Task: estimate the r2SCAN meta-GGA result for Zr3IrPt2Al3 (space group P-62m).
Answer: position of the reflectivity dip 400 nm and reflectance R(λ_dip) 40 %